We ran r2SCAN+rVV10 on Cu2Sb-type dimanganese antimonide and found that its volume of the conventional unit cell (Z = 2) is 109.7 Å³. When Ag3 Al1 Pd4 (I4/mmm) is calculated with N12, the volume of the conventional unit cell is 247.7 Å³, the number of atoms in the cell is 16 and the volume per atom is 15.48 Å³. When S4 Sc1 Ta1 (P2/m) is calculated with HSE06+D3, the unit cell volume (6 atoms) is 129.4 Å³ and the volume per atom is 21.57 Å³. We ran r2SCAN+rVV10 on C9H11BBrF4FeO2Sb (P-1) and found that its volume of the unit cell (Z = 2) is 678.6 Å³ and its volume per atom is 11.31 Å³. We ran r2SCAN+U on SrNiO3 (R-3m) and found that its unit cell volume (hexagonal axes) is 520.6 Å³ and its number of atoms in the cell is 45. We ran PBE on Cs1 F5 Ge1 (R-3c) and found that its cell volume (hexagonal axes) is 872.8 Å³ and its number of atoms in the cell is 42. We ran optB88-vdW on Cu1 Rb5 Sb2 (R-3m) and found that its unit cell volume (hexagonal axes) is 933.8 Å³ and its number of formula units Z is 3. We ran r2SCAN on O5 Y2 Zr1 (Pnma) and found that its unit cell volume is 377.3 Å³ and its number of formula units Z is 4. We ran r2SCAN+U+rVV10 on Cl6 V1 Zr1 (P-31c) and found that its unit cell volume is 394.1 Å³, its number of atoms in the cell is 16 and its volume per atom is 24.63 Å³. We ran r2SCAN on Br3 Mg1 Na1 (Pnma) and found that its unit-cell volume is 517.6 Å³, its number of formula units Z is 4 and its volume per atom is 25.88 Å³. When Al4 Co1 Cu1 Na2 Si2 (I4/mmm) is calculated with r2SCAN, the volume of the unit cell (Z = 2) is 336.4 Å³. We ran LAK on Al4 Co1 Ru2 (R-3m) and found that its cell volume V (hexagonal axes, 21 atoms) is 304.3 Å³.